r²SCAN predicts that Pd<sub>5</sub>ScSn (P4/mmm, #123) has a states at the Fermi level per eV per atom of its element (Sc 3d) of 0.25, a states at the Fermi level per eV per atom of its element (Pd 4d) of 0.068, a states at the Fermi level per eV per atom of its element (Sn 5s) of 0.070 and a states at the Fermi level per eV per atom of its element (Sn 5p) of 0.28.
r²SCAN predicts that In<sub>2</sub>LaY<sub>2</sub> (Cmcm, #63) has a unscreened plasma energy of free electrons of 2.43 eV, a least unscreened plasma energy over polarisations of 1.27 eV, a lowest plasmon of 11.82 eV, a plasmonic quality −ε1/ε2 at 633 nm of 0.22, a sunlight absorbed by an opaque piece of 40 % and a daylight through a 10 nm film of 22 %.
PET-OMat-S (machine-learned potential) gives Al<sub>2</sub>Cu<sub>3</sub>Hf<sub>2</sub>Ni (P3m1, #156) a shear modulus (Hill average) of 68.98 GPa, a Young's modulus (Hill average) of 176.6 GPa, an elastic constant C11 of 228.0 GPa, an elastic constant C12 of 96.25 GPa, an elastic constant C13 of 78.71 GPa and an elastic constant C33 of 243.5 GPa.
r²SCAN+rVV10 predicts that NpPaSe<sub>4</sub>Tl<sub>2</sub> (P2/m, #10) has a nearest neighbours (Pa–Se) of 2.89 Å, a nearest neighbours (Np–Se) of 2.94 Å and a nearest neighbours (Tl–Se) of 3.27 Å.
r²SCAN predicts that PtIn2Se5 (I-4m2) has a calculated band gap of 0.97 eV.
r²SCAN+rVV10 gives the silica(100) (P4<sub>1</sub>2<sub>1</sub>2)/rhombohedral KNdTe<sub>2</sub>(10-14) interface a shortest distance across of 2.13 Å.
r²SCAN with HSE06 band edges gives Os on c-BN(110) (remark: this method failed its lab check) an electron barrier of 3.42 eV and a hole barrier of 2.36 eV.
r²SCAN predicts that CaMgSn (Pnma) has a mean Bader charge (Ca) of 1.37 e, a mean Bader charge (Mg) of 1.44 e and a mean Bader charge (Sn) of -2.80 e.
r²SCAN + SOC predicts that free holes in Li<sub>2</sub>MgSi (P-43m, #215) (remark: The undoped crystal's own electrons and holes change the coefficient by 10 μV/K or more up to 10¹⁹ per cm³ at 600 K and up to 10²⁰ at 900 K, and the second set's often at heavier doping and lower temperature too. Those values hang on the gap, and on giving electrons and holes the same relaxation time. r2SCAN usually makes a gap too narrow. HSE06 gives these bands a gap of 0.49 eV) has a Seebeck coefficient at 600 K (doping 1e+18 per cm³) of 167 μV/K, a Seebeck coefficient at 600 K (doping 1e+19 per cm³) of 355 μV/K, a Seebeck coefficient at 600 K (doping 1e+20 per cm³) of 264 μV/K and a Seebeck coefficient at 600 K (doping 1e+21 per cm³) of 92 μV/K.
GGA-PBEsol predicts that Mg3Sc4Ru (P4/mmm) has a lowest optical phonon at the zone centre (negative if imaginary) of 68.96 cm⁻¹, a resistivity from phonons at 300 K (in the basal plane) of 28.64 μΩ cm, a resistivity from phonons at 300 K (along c) of 48.13 μΩ cm, an electron-phonon coupling constant λ of 0.260 and an electrons' mean free path at 300 K of 6.194 nm.
r²SCAN predicts that the (10-10) face of OZn has a surface energy of 1.11 J/m2.
r²SCAN+U gives Cr<sub>3</sub>MgO<sub>24</sub>S<sub>6</sub> (R3, #146) a mean Bader charge (Mg) of 1.80 e, a mean Bader charge (Cr) of 2.08 e, a mean Bader charge (S) of 4.14 e and a mean Bader charge (O) of -1.37 e.
r²SCAN+rVV10 gives Sn(100) on Al2O3(100) (β-gallia structure) (remark: this method failed a lab check: a work of adhesion's change between two substrates) a work of separation of 0.35 J/m² and a work of adhesion (at most twice the metal's surface energy) of 0.35 J/m². As measured, Sn on Al2O3 has a work of adhesion of 0.204 J/m² (liquid metal, at metal's melting point).
r²SCAN+rVV10 predicts that non-crystalline Hf-Ti-O (cation ratio Hf:Ti = 60:40) (remark: a learned potential made the glass) has a mean Born charge (Hf) of 5.23 e, a mean Born charge (O) of -2.54 e and a mean Born charge (Ti) of 4.86 e.
r²SCAN+rVV10 gives F<sub>6</sub>Li<sub>3</sub>Tl (P31c, #159) a volume of 10.7 Å³/atom.
HSE gives Ca2Co2AgAuGe4 (C222) (remark: not the ground state; doubtful) a volume of 19.2 Å³/atom.
r²SCAN gives BaSrYSbO6 (P222) a hole mass (along c) of 2.0 m_e, a hole mass (along a) of 2.2 m_e and a hole mass (along b) of 4.6 m_e.
r²SCAN+rVV10 predicts that C<sub>18</sub>H<sub>8</sub>N<sub>5</sub>S<sub>2</sub> (P2<sub>1</sub>/m, #11) has a unscreened plasma energy of free electrons of 0.77 eV, a least unscreened plasma energy over polarisations of 0.09 eV, a lowest plasmon of 0.68 eV, a width of clear window above plasmon of 0.45 eV, a sunlight absorbed by an opaque piece of 81 % and a daylight through a 10 nm film of 89 %.
r²SCAN+rVV10 gives CuH<sub>10</sub>C<sub>10</sub>P<sub>2</sub>O<sub>2</sub>I (C2, #5) a gap slope with pressure of -79.7 meV/GPa, a calculated gap slope with log volume of 0.92 eV, a calculated least direct gap slope with log volume of 1.32 eV and a hydrostatic bulk modulus of 11.6 GPa.
r²SCAN+rVV10 gives single-layer zirconium disulfide on a palladium(110) electrode a unrelaxed work of separation of 1.77 J/m², a spacing of 1.79 Å, a work function of the contact of 4.86 eV and a change of vacuum level on adding the sheet of 0.545 eV.
r²SCAN gives TiPt2Au (Pmmn) a permittivity at 633 nm (ε1) of 6.3 and a permittivity at 633 nm (ε2) of 33.
r²SCAN predicts that AsO<sub>4</sub>V (P2<sub>1</sub>/c, #14) (at 300 K) has a median free path (heat carriers) of 1.5 nm, a median speed (heat carriers) of 2.4 km/s and a median lifetime (heat carriers) of 0.71 ps.
r²SCAN+rVV10 predicts that Cl<sub>3</sub>In (C2/m, #12) has an energy of formation of -1.46 eV/atom. In experiments on it, the formation enthalpy is -537 kJ/mol (298 K).
r²SCAN predicts that alpha-PdSn<sub>2</sub> has a mean Bader basin volume (Pd) of 19.8 Å³ and a mean Bader basin volume (Sn) of 22.9 Å³.